Calculated properties

alpha-aluminium oxyhydroxide | r²SCAN | net moment 0.00 μB per atom
nickel boride Ni5B3 in Cmcm | r²SCAN | net moment 0.00 μB per atom
Cr2CoNi3 intermetallic in P2/c | r²SCAN | net moment 0.00 μB per atom
SrUO2N in I4/mcm | r²SCAN | net moment 0.00 μB per atom
Ti3Fe2Be in P4/mmm | r²SCAN | net moment 0.00 μB per atom
Pt2FePd in Imm2 | r²SCAN | net moment 1.06 μB per atom
MnPd3Cu4 intermetallic in Immm | r²SCAN | net moment 0.00 μB per atom
zirconium palladium silicide ZrPd5Si in P4/mmm | r²SCAN | net moment 0.00 μB per atom
Rb3Mn2F7 in I4/mmm | r2SCAN+U | net moment 0.00 μB per atom
Bi2MoSbO8 in Cmmm | r2SCAN+U | net moment 0.00 μB per atom
CsRu(NH3)6(ClO4)2Cl2 in R-3 | r2SCAN+rVV10 | net moment 0.03 μB per atom
RhBe2B in Pnma | r²SCAN | net moment 0.00 μB per atom
BaVAg6 in Pm | r²SCAN | net moment 0.00 μB per atom
LuZrO3F in R3m | r²SCAN | net moment 0.00 μB per atom
Zr9Pb2C8 in P-3m1 | r²SCAN | net moment 0.00 μB per atom
beryllium polonide in F-43m | HSE06+D3 | net moment 0.00 μB per atom
nickel germanide Ni5Ge in Cmme | r²SCAN | net moment 0.00 μB per atom
rubidium scandium indium oxide Rb12Sc3In11O26 in R3 | r²SCAN | net moment 0.00 μB per atom
calcium tin sulfide Ca4Sn3S5 in I4/mmm | r2SCAN+rVV10 | net moment 0.00 μB per atom
Sc12Co6Cu intermetallic in Im-3 | r²SCAN | net moment 0.06 μB per atom
Zr6CoGa2 intermetallic in P-62m | r²SCAN | net moment 0.14 μB per atom
niobium selenide Nb5Se4 in I4/m | r²SCAN | net moment 0.00 μB per atom
barium chromium sulfide BaCrS2 in P4/nmm, spin spiral with a rotation angle of 90° | PBEsol | net moment 0.00 μB per atom
barium zinc germanide Ba4Zn4Ge19 in I-43m | r²SCAN | net moment 0.00 μB per atom
VFeBeGa intermetallic in F-43m | r²SCAN | net moment 0.00 μB per atom
Y2RuCo3 intermetallic in R-3m | WC | net moment 0.47 μB per atom
lutetium cobalt carbide LuCoC in P4/mmm | r²SCAN | net moment 0.00 μB per atom
yttrium iron ruthenium boride Y2FeRu5B2 in P4/mbm | r²SCAN | net moment 0.00 μB per atom
calcium palladium arsenide Ca2Pd6As3 in P-62m | r²SCAN | net moment 0.00 μB per atom
hafnium dichloride in R3m | r2SCAN+rVV10 | net moment 0.00 μB per atom
KDyTe2 in R-3m | r²SCAN (remark: 4f moments left out) | net moment 0.00 μB per atom
YHfAg4 intermetallic in P4/mmm | r²SCAN | net moment 0.00 μB per atom